{"compound": "trigonal Cu2Au4O3", "space_group": "No. 164", "method": "r2SCAN meta-GGA", "volume of the unit cell [Å³]": 966.2, "number of formula units Z": 8, "volume per atom [Å³]": 13.42}
{"compound": "FeCoNiPt", "space_group": "Pmmm", "method": "r2SCAN meta-GGA", "volume of the conventional unit cell [Å³]": 49.26, "number of formula units Z": 1}
{"compound": "tetragonal Ce2NiN2", "space_group": "No. 139", "method": "r2SCAN meta-GGA", "cell volume V (Z = 2) [Å³]": 153.6}
{"compound": "orthorhombic V2Fe", "space_group": "No. 69", "method": "r2SCAN meta-GGA", "remark": "doubtful", "unit-cell volume (Z = 4) [Å³]": 150.2}
{"compound": "monoclinic Ba3Sn4Ge2", "space_group": "No. 12", "method": "r2SCAN meta-GGA", "cell volume V [Å³]": 599.9, "number of atoms in the cell": 18, "volume per atom [Å³]": 33.33}
{"compound": "wurtzite-derived Zn3MoN4", "method": "rev-vdW-DF2", "cell volume V [Å³]": 198.9, "number of formula units Z": 2, "volume per atom [Å³]": 12.43}
{"compound": "monoclinic RuCoSi2", "space_group": "No. 4", "method": "SevenNet-l3i5 (machine-learned potential)", "cell volume V (8 atoms) [Å³]": 97.26}
{"compound": "rhombohedral InGa5BSb7", "space_group": "No. 160", "method": "PET-OMat-S+D3(BJ) (machine-learned potential)", "volume of the unit cell (hexagonal axes) [Å³]": 1177, "number of formula units Z": 3}
{"compound": "orthorhombic Sr3MgO4", "space_group": "No. 58", "method": "r2SCAN+U", "conventional cell volume [Å³]": 498.9, "number of formula units Z": 4}
{"compound": "hexagonal Y4GeN3", "space_group": "No. 194", "method": "r2SCAN meta-GGA", "unit cell volume [Å³]": 270.4, "number of atoms in the cell": 16, "volume per atom [Å³]": 16.90}
{"compound": "monoclinic Ca2Lu3ScO8", "space_group": "No. 8", "method": "HSE06 hybrid DFT", "unit-cell volume [Å³]": 365.1, "number of atoms in the cell": 28}
{"compound": "tetragonal AlW3", "space_group": "No. 123", "method": "HISS", "volume of the conventional unit cell [Å³]": 61.27, "number of formula units Z": 1, "volume per atom [Å³]": 15.32}
{"compound": "CsCl-type ScCo", "method": "r2SCAN meta-GGA", "cell volume V [Å³]": 30.97, "number of formula units Z": 1}
{"compound": "rhombohedral NaSbSe2", "space_group": "No. 166", "method": "PET-OMAD-S (machine-learned potential)", "volume of the unit cell (hexagonal axes) [Å³]": 304.9, "number of atoms in the cell": 12, "volume per atom [Å³]": 25.41}
{"compound": "Co2Pd2Ni", "space_group": "I4mm", "method": "r2SCAN meta-GGA", "conventional cell volume (Z = 2) [Å³]": 124.8, "volume per atom [Å³]": 12.48}
{"compound": "orthorhombic Ba4As2O", "space_group": "No. 64", "method": "r2SCAN+rVV10", "volume of the unit cell (Z = 4) [Å³]": 911.1, "volume per atom [Å³]": 32.54}